Calculated properties

CsYI4 (C2/c) by r²SCAN+rVV10 -> mean Bader charge on cesium atoms 0.85 e, mean Bader charge on yttrium atoms 1.98 e, mean Bader charge on iodine atoms -0.71 e
VOF₂ (P2, No. 3) by r²SCAN+U -> mean Bader charge on vanadium atoms 2.28 e, mean Bader charge on oxygen atoms -0.86 e, mean Bader charge on fluorine atoms -0.71 e
Na2AgSbCl6 (R3) by r²SCAN+rVV10 -> mean Bader charge on sodium atoms 0.88 e, mean Bader charge on silver atoms 0.65 e, mean Bader charge on antimony atoms 1.68 e, mean Bader charge on chlorine atoms -0.68 e
Fr₂LiAcCl₆ (Fm3̄m, No. 225) by r²SCAN+rVV10 -> mean Bader charge on francium atoms 0.88 e, mean Bader charge on lithium atoms 0.92 e, mean Bader charge on actinium atoms 2.22 e, mean Bader charge on chlorine atoms -0.82 e
C₁₈H₂₄CuN₂O₁₂ (P1̄, No. 2) by r²SCAN+rVV10 -> mean Bader charge on nitrogen atoms -1.38 e, mean Bader charge on hydrogen atoms 0.33 e, mean Bader charge on copper atoms 1.28 e, mean Bader charge on carbon atoms 0.48 e, mean Bader charge on oxygen atoms -1.26 e
SrZr₄N₆ (Cmcm, No. 63) by r²SCAN -> mean Bader charge on strontium atoms 1.49 e, mean Bader charge on zirconium atoms 2.31 e, mean Bader charge on nitrogen atoms -1.79 e
Y₃PdPt₂InSn₂ (Amm2, No. 38) by r²SCAN -> mean Bader charge on yttrium atoms 1.74 e, mean Bader charge on palladium atoms -1.15 e, mean Bader charge on platinum atoms -1.86 e, mean Bader charge on indium atoms -0.05 e, mean Bader charge on tin atoms -0.14 e
CaScGaS4 (Imma) by r²SCAN -> mean Bader charge on calcium atoms 1.49 e, mean Bader charge on scandium atoms 1.89 e, mean Bader charge on gallium atoms 1.39 e, mean Bader charge on sulfur atoms -1.19 e
Co₂Ni₂Ir₅ (C2/m, No. 12) by r²SCAN -> mean Bader charge on cobalt atoms 0.43 e, mean Bader charge on nickel atoms 0.20 e, mean Bader charge on iridium atoms -0.25 e
CeMgZn₂ (Fm3̄m, No. 225) by r²SCAN -> mean Bader charge on cerium atoms 1.14 e, mean Bader charge on magnesium atoms 1.45 e, mean Bader charge on zinc atoms -1.30 e
NdMgCu4 (F-43m) by r²SCAN -> mean Bader charge on neodymium atoms 1.29 e, mean Bader charge on magnesium atoms 1.49 e, mean Bader charge on copper atoms -0.69 e
Hf₃SiO₈ (I4̄2m, No. 121) by r²SCAN -> mean Bader charge on hafnium atoms 2.75 e, mean Bader charge on silicon atoms 3.31 e, mean Bader charge on oxygen atoms -1.45 e
CsSr₂OsO₅ (Immm, No. 71) by r²SCAN -> mean Bader charge on cesium atoms 0.82 e, mean Bader charge on strontium atoms 1.58 e, mean Bader charge on osmium atoms 2.27 e, mean Bader charge on oxygen atoms -1.25 e
Cs₃SbF₈ (P6₃mc, No. 186) by r²SCAN -> mean Bader charge on cesium atoms 0.93 e, mean Bader charge on antimony atoms 3.37 e, mean Bader charge on fluorine atoms -0.77 e
Zr₂ZnAl (P4/mmm, No. 123) by r²SCAN -> mean Bader charge on zirconium atoms 0.88 e, mean Bader charge on zinc atoms -0.98 e, mean Bader charge on aluminum atoms -0.77 e
V₂W₃Cr₂ (R3̄m, No. 166) by r²SCAN -> mean Bader charge on vanadium atoms 0.80 e, mean Bader charge on tungsten atoms -0.59 e, mean Bader charge on chromium atoms 0.09 e
AgCu₂GaTe₄ (I4̄2m, No. 121) by r²SCAN+rVV10 -> mean Bader charge on silver atoms 0.11 e, mean Bader charge on copper atoms 0.22 e, mean Bader charge on gallium atoms 0.64 e, mean Bader charge on tellurium atoms -0.30 e
V6CrRu (Pm-3) by r²SCAN -> mean Bader charge on vanadium atoms 0.46 e, mean Bader charge on chromium atoms -0.77 e, mean Bader charge on ruthenium atoms -2.02 e
AgTe₂O₆ (P3̄1m, No. 162) by r²SCAN -> mean Bader charge on silver atoms 0.78 e, mean Bader charge on tellurium atoms 3.06 e, mean Bader charge on oxygen atoms -1.15 e
Pt₅AgZn₆ (Cmmm, No. 65) by r²SCAN -> mean Bader charge on platinum atoms -0.72 e, mean Bader charge on silver atoms -0.07 e, mean Bader charge on zinc atoms 0.61 e
C4H4CoN2O10V4 (P21/m) by r²SCAN+rVV10 -> mean Bader charge on cobalt atoms 1.49 e, mean Bader charge on vanadium atoms 2.22 e, mean Bader charge on carbon atoms 0.58 e, mean Bader charge on oxygen atoms -1.05 e, mean Bader charge on nitrogen atoms -1.31 e, mean Bader charge on hydrogen atoms 0.12 e
ZnMnP₂O₇ (P1̄, No. 2) by r²SCAN+U -> mean Bader charge on zinc atoms 1.45 e, mean Bader charge on manganese atoms 1.61 e, mean Bader charge on phosphorus atoms 3.88 e, mean Bader charge on oxygen atoms -1.55 e
Y5Al (Cmmm) by r²SCAN -> mean Bader charge on yttrium atoms 0.54 e, mean Bader charge on aluminum atoms -2.26 e
SmMnSi (P4/nmm) by r²SCAN -> mean Bader charge on samarium atoms 1.26 e, mean Bader charge on manganese atoms 0.36 e, mean Bader charge on silicon atoms -1.62 e
TiWNi₆ (P6̄m2, No. 187) by r²SCAN -> mean Bader charge on titanium atoms 1.49 e, mean Bader charge on tungsten atoms 0.79 e, mean Bader charge on nickel atoms -0.38 e
Sn4O(PO4)2 (P-1) by r²SCAN -> mean Bader charge on tin atoms 1.44 e, mean Bader charge on phosphorus atoms 3.88 e, mean Bader charge on oxygen atoms -1.50 e
RbLiMgO₂ (C2/m, No. 12) by r²SCAN -> mean Bader charge on rubidium atoms 0.79 e, mean Bader charge on lithium atoms 0.87 e, mean Bader charge on magnesium atoms 1.71 e, mean Bader charge on oxygen atoms -1.69 e
CePt₂AlSi (P4/nmm, No. 129) by r²SCAN -> mean Bader charge on cerium atoms 1.63 e, mean Bader charge on platinum atoms -2.14 e, mean Bader charge on aluminum atoms 1.80 e, mean Bader charge on silicon atoms 0.85 e
Ba₃MnTi₂O₈ (P3̄m1, No. 164) by r²SCAN+U -> mean Bader charge on barium atoms 1.58 e, mean Bader charge on manganese atoms 1.56 e, mean Bader charge on titanium atoms 2.19 e, mean Bader charge on oxygen atoms -1.34 e
Hg(NO3)(OH) (P21/c) by r²SCAN+rVV10 -> mean Bader charge on mercury atoms 1.19 e, mean Bader charge on nitrogen atoms 0.89 e, mean Bader charge on hydrogen atoms 0.65 e, mean Bader charge on oxygen atoms -0.68 e
LaMg₃Al₈ (P3m1, No. 156) by r²SCAN -> mean Bader charge on lanthanum atoms 0.99 e, mean Bader charge on magnesium atoms 1.50 e, mean Bader charge on aluminum atoms -0.69 e
Cs₃O (P6₃/mcm, No. 193) by r²SCAN+rVV10 -> mean Bader charge on cesium atoms 0.52 e, mean Bader charge on oxygen atoms -1.44 e